First-principles data

Mg2Ta2O5 (P-3)
functional: PET-MAD, harmonic, on a structure that the potential relaxed and DFT didn't
upper-to-lower edge frequency ratio of the lowest phonon band gap (machine-learning potential, 1 if no gap): 1
zero-point energy from a machine-learned potential: 66.8 meV/atom
MLIP vibrational entropy S_vib at 298 K: 165.6 J/(mol K)

IrNiIn4 (P4/mmm)
functional: PBEsol+DMFT
electronic heat capacity coefficient: 6.102 mJ/(mol K²)

Sr2CaRhO6 (P2_1/c)
functional: DFT-r2SCAN
isochoric heat capacity CV at T = 50 K: 39 J/(mol K)
isochoric heat capacity CV at T = 100 K: 95 J/(mol K)
isochoric heat capacity CV at T = 200 K: 168 J/(mol K)
isochoric heat capacity CV at T = 298 K: 203 J/(mol K)
isochoric heat capacity CV at T = 600 K: 235 J/(mol K)
isochoric heat capacity CV at T = 1000 K: 244 J/(mol K)

La6Ge3TeSe2 (C2/m)
functional: r2SCAN+rVV10
E_above_hull: 18 meV/atom
cohesive energy of the solid: 5.39 eV per atom
DOS at the Fermi level: 0.13 per eV per atom
band-structure Sommerfeld coefficient γ_band: 3.6 mJ/(mol K²)
density ρ: 6.02 g/cm³
energy of formation including the spin-orbit interaction: -1.605 eV per atom

CuMg3O4 (Pm-3m)
functional: DFT-r2SCAN
E_above_hull: 30 meV/atom
cohesive energy of the solid: 4.94 eV per atom
DOS at the Fermi level: 0.15 per eV per atom
band-structure Sommerfeld coefficient γ_band: 2.88 mJ/(mol K²)
density ρ: 4.50 g/cm³

pure PdAl2
functional: DFT-r2SCAN
relative formation volume: 9.94 %
energy of formation ΔEf: -184.5 kJ/mol
energy relative to competing phases: 11.4 kJ/mol

GaAlN2 (P3m1)
functional: PET-OMAD-S (machine-learned potential)
entropy (298.15 K): 55.32 J/(mol K)

Ni15IrZn4 (P4/mmm)
functional: DFT-r2SCAN
E_above_hull: 15 meV/atom
cohesive energy of the solid: 4.23 eV per atom
DOS at the Fermi level: 0.70 per eV per atom
band-structure Sommerfeld coefficient γ_band: 32.8 mJ/(mol K²)
density ρ: 9.96 g/cm³
energy of formation including the spin-orbit interaction: -0.090 eV per atom